1. Ni8N (Fm-3m): LAK total magnetic moment 5.07 μB per formula unit
2. cubic RuSeS (P2₁3, no. 198): HSE06+D3 total magnetic moment 0.00 μB per formula unit
3. tetragonal InTa(CN₂)F₄ (I-4m2, no. 119): hybrid DFT (HSE06) total magnetic moment 0.00 μB per formula unit
4. cubic CrIr₃ (Pm-3m, no. 221): optB86b-vdW total magnetic moment 1.22 μB per formula unit
5. tetragonal TaNb₃Mn₂Ru₆ (I4mm, no. 107): PBEsol+SOC (remark: another spin order may be lower) total magnetic moment 8.64 μB per formula unit
6. Hf6Ni16Si7 (Fm-3m): DFT-PBE total magnetic moment 0.00 μB per formula unit
7. orthorhombic HfGeF₈ (Cccm, no. 66): r2SCAN+rVV10 total magnetic moment 0.00 μB per formula unit
8. tetragonal ScTiO (P4/nmm, no. 129): DFT (r2SCAN) total magnetic moment 0.00 μB per formula unit
9. cubic Mn₃GaN (Pm-3m, no. 221): RPBE total magnetic moment 3.29 μB per formula unit
10. YCo4B4 (P42/nmc): DFT (r2SCAN) (remark: the magnetic order is undecided) total magnetic moment 0.00 μB per formula unit
11. trigonal LiPtFeF₆ (P-31c, no. 163): PBE+U (remark: another spin order may be lower) total magnetic moment 3.00 μB per formula unit
12. tetragonal Ba₂CuOsO₆ (I4/mmm, no. 139): DFT (r2SCAN) total magnetic moment 2.57 μB per formula unit
13. triclinic Ba₂₄Mo₈O₄₇S (P1, no. 1): HSEsol total magnetic moment 0.00 μB per formula unit
14. orthorhombic NaAl₄W₃Re₄O₂₇ (Pmc2₁, no. 26): DFT (r2SCAN) total magnetic moment 0.00 μB per formula unit
15. orthorhombic SrNb₂O₆ (Pbcn, no. 60): DFT (r2SCAN) total magnetic moment 0.00 μB per formula unit
16. monoclinic NaAlTe₃ (P2₁/c, no. 14): r2SCAN+rVV10 total magnetic moment 0.00 μB per formula unit
17. Ni3Fe2Pt (P1): DFT (r2SCAN) (remark: another spin order may be lower) total magnetic moment 8.53 μB per formula unit
18. tetragonal NpMgPd₆ (P4/mmm, no. 123): DFT (r2SCAN) total magnetic moment 0.00 μB per formula unit
19. cubic ScFe₃Co₄ (Im-3m, no. 229): DFT (r2SCAN) total magnetic moment 14.8 μB per formula unit
20. MnAu (P4/mmm): LDA+SOC total magnetic moment 0.00 μB per formula unit
21. Ca4MnFe3Si10O30 (P1): r2SCAN+U total magnetic moment 0.00 μB per formula unit
22. orthorhombic MgMn₄O₈ (Imm2, no. 44): r2SCAN+U total magnetic moment 0.00 μB per formula unit
23. monoclinic Si₃Te₅S (P2₁/c, no. 14): DFT (r2SCAN) total magnetic moment 0.00 μB per formula unit
24. FePt3 (I4/mmm): DFT (r2SCAN) total magnetic moment 4.30 μB per formula unit
25. orthorhombic Sr₄CoTaO₈ (Cmmm, no. 65): DFT (r2SCAN) total magnetic moment 0.00 μB per formula unit
26. hexagonal Nb₃SeS₃ (P6₃/m, no. 176): DFT (r2SCAN) total magnetic moment 0.00 μB per formula unit
27. orthorhombic CuPS (Pnma, no. 62): r2SCAN+rVV10 total magnetic moment 0.00 μB per formula unit
28. Hg3Sc7N6 (P-3m1): DFT (r2SCAN) total magnetic moment 0.00 μB per formula unit
29. monoclinic PtCo₄Pd (P2/m, no. 10): optB88-vdW (remark: another spin order may be lower) total magnetic moment 7.35 μB per formula unit
30. tetragonal Fe₄Ni₂CdGa (P-4m2, no. 115): r2SCAN-L (remark: another spin order may be lower) total magnetic moment 10.45 μB per formula unit
31. rhombohedral Cr₆MoO₁₂ (R-3, no. 148): PBE+U (remark: another spin order may be lower) total magnetic moment 17.99 μB per formula unit
32. tetragonal KInTe₂ (I4/mcm, no. 140): DFT (r2SCAN) total magnetic moment 0.00 μB per formula unit